DFT results

| Crystal | Space group | Theory | Remark | Magnetic moment [μB/formula unit] |
|---|---|---|---|---|
| MoAu2 | P6/mmm | DFT-PBEsol | - | 0.26 |
| Li2ZnSi | F-43m | DFT (r2SCAN) | - | 0.00 |
| NiMoF6 | R-3 | vdW-DF2 | - | 0.00 |
| SrMgSi | Pnma | DFT (r2SCAN) | - | 0.00 |
| Rb3K5Be8O12 | R3 | r2SCAN+rVV10 | - | 0.00 |
| NaPt2B2 | Fddd | DFT (r2SCAN) | - | 0.00 |
| BaBe2N2 | I4/mcm | r2SCAN+rVV10 | - | 0.00 |
| Li2BeCo2F8 | I212121 | r2SCAN+U | - | 6.00 |
| eta-Hf3N2 | R-3m | DFT (r2SCAN) | - | 0.00 |
| rutile-type ZrO2 | P42/mnm | r2SCAN+U | - | 0.00 |
| ScMnSe3 | Pnma | MS1 | another spin order may be lower | 4.0 |
| Heusler Pd2MnSb | - | DFT (r2SCAN) | - | 4.46 |
| CoAg | Pm-3m | DFT (LDA) | another spin order may be lower | 1.63 |
| Sc2HfSe4 | C2/m | DFT-PBEsol | - | 0.00 |
| Mo2Ir3Co3 | Amm2 | DFT (r2SCAN) | other calculations of this phase find no net moment | 3.66 |
| Co2PtPd | Pmmm | DFT-PBE | another spin order may be lower | 4.50 |
| GdLuO3 | Pnma | PBEsol+SOC | other calculations of this phase find no net moment | 6.95 |
| Co2Al3 | I4/mmm | DFT (r2SCAN) | the magnetic order is undecided | 0.00 |
| BaAuBi | P63/mmc | r2SCAN+rVV10 | - | 0.00 |
| KB2PO6 | Cc | DFT (r2SCAN) | - | 0.00 |
| CoPtNiAl3 | C2/m | DFT-PBEsol | another spin order may be lower | 0.51 |
| Sr2RuSnO6 | P4/mbm | DFT-PBEsol | another spin order may be lower | 1.42 |
| SrCuScS3 | Cmcm | vdW-DF3-opt2 | - | 0.00 |
| CsTlO2 | C2/c | DFT (r2SCAN) | - | 0.00 |